DFT results

Q: What does DFT (r2SCAN) give for IrRh4Mn (Cmmm, #65)?
A: The log-log slope of magnetic moment versus volume is 1.53 and the hydrostatic bulk modulus is 250 GPa.